| compound | space group | theory | result |
|---|---|---|---|
| monoclinic Ba2P2Se6 | P2_1/c | r²SCAN+rVV10 | root-mean-square displacement of Ba along one axis at 298 K 0.130 Å; root-mean-square displacement of P along one axis at 298 K 0.109 Å; root-mean-square displacement of Se along one axis at 298 K 0.128 Å |
| BaLaGa3O7 | Cmm2 | DFT (r2SCAN) | root-mean-square displacement of Ba along one axis at 298 K 0.088 Å; root-mean-square displacement of La along one axis at 298 K 0.085 Å; root-mean-square displacement of Ga along one axis at 298 K 0.075 Å; root-mean-square displacement of O along one axis at 298 K 0.100 Å |
| matlockite-type BaClF | P4/nmm | DFT (r2SCAN) | root-mean-square displacement of Ba along one axis at 298 K 0.099 Å; root-mean-square displacement of Cl along one axis at 298 K 0.123 Å; root-mean-square displacement of F along one axis at 298 K 0.114 Å |
| BaCu2SnS4 | P3121 | DFT (r2SCAN) | root-mean-square displacement of Ba along one axis at 298 K 0.106 Å; root-mean-square displacement of Cu along one axis at 298 K 0.129 Å; root-mean-square displacement of Sn along one axis at 298 K 0.093 Å; root-mean-square displacement of S along one axis at 298 K 0.101 Å |
| trigonal AlBiO6Te | P312 | DFT (r2SCAN) | root-mean-square displacement of Bi along one axis at 298 K 0.075 Å; root-mean-square displacement of Al along one axis at 298 K 0.067 Å; root-mean-square displacement of Te along one axis at 298 K 0.056 Å; root-mean-square displacement of O along one axis at 298 K 0.079 Å |
| orthorhombic SrCu3O4 (strontium copper oxide) | Cmmm | DFT (r2SCAN) | root-mean-square displacement of Sr along one axis at 298 K 0.087 Å; root-mean-square displacement of Cu along one axis at 298 K 0.087 Å; root-mean-square displacement of O along one axis at 298 K 0.100 Å |
| α-Mg3N2 | - | DFT (r2SCAN) | root-mean-square displacement of Mg along one axis at 298 K 0.070 Å; root-mean-square displacement of N along one axis at 298 K 0.068 Å |
| half-Heusler NbRuSb | F-43m | DFT (r2SCAN) | root-mean-square displacement of Nb along one axis at 298 K 0.060 Å; root-mean-square displacement of Ru along one axis at 298 K 0.059 Å; root-mean-square displacement of Sb along one axis at 298 K 0.063 Å |
| orthorhombic CdLi2O4Si | Pnma | DFT (r2SCAN) | root-mean-square displacement of Li along one axis at 298 K 0.104 Å; root-mean-square displacement of Cd along one axis at 298 K 0.095 Å; root-mean-square displacement of Si along one axis at 298 K 0.070 Å; root-mean-square displacement of O along one axis at 298 K 0.089 Å |
| monoclinic Rb2Zn3O4 (rubidium zinc oxide) | C2/c | DFT (r2SCAN) | root-mean-square displacement of Rb along one axis at 298 K 0.118 Å; root-mean-square displacement of Zn along one axis at 298 K 0.090 Å; root-mean-square displacement of O along one axis at 298 K 0.097 Å |
| orthorhombic S2TeY2 | Immm | r²SCAN+rVV10 | root-mean-square displacement of Y along one axis at 298 K 0.092 Å; root-mean-square displacement of Te along one axis at 298 K 0.189 Å; root-mean-square displacement of S along one axis at 298 K 0.095 Å |
| β-H3RbSi | - | DFT (r2SCAN) | root-mean-square displacement of Rb along one axis at 298 K 0.175 Å; root-mean-square displacement of Si along one axis at 298 K 0.171 Å; root-mean-square displacement of H along one axis at 298 K 0.236 Å |